Calculated properties

With r²SCAN, we obtain for NdRuSi2 (P21/m) (remark: 4f moments left out) a net magnetic moment μ of 0.00 μB/atom.

Calculations on CdZnSiTe$_4$ (I-4) with r²SCAN yield a net magnetic moment μ of 0.00 μB/atom.

Calculations on Y$_3$Pd$_4$ (R-3) with r²SCAN yield a net magnetic moment μ of 0.00 μB/atom.

With GGA-PBE, we obtain for TlSc3N (Pm-3m) a net magnetic moment μ of 0.00 μB/atom.

With WC, we obtain for NiAs-type chromium antimonide (P6$_3$/mmc) a net magnetic moment μ of 1.30 μB/atom.

With rev-vdW-DF2, we obtain for InSnF$_3$ (Cm) a net magnetic moment μ of 0.00 μB/atom.

Calculations on PbHgTh$_2$N$_2$ (P4mm) with r²SCAN yield a net magnetic moment μ of 0.00 μB/atom.

Calculations on Na2TeO3 (P31) with GGA-PBE yield a net magnetic moment μ of 0.00 μB/atom.

With r²SCAN, we obtain for CaZnGeO$_4$ (I-4) a net magnetic moment μ of 0.00 μB/atom.

Calculations on Hf$_6$CoBi$_2$ (P-62m) with r²SCAN yield a net magnetic moment μ of 0.00 μB/atom.

With r²SCAN, we obtain for Ba$_2$InO$_2$N (Cmc2$_1$) a net magnetic moment μ of 0.00 μB/atom.

Calculations on Hg$_2$Au$_7$I$_{11}$ (C2) with GGA-PBE yield a net magnetic moment μ of 0.00 μB/atom.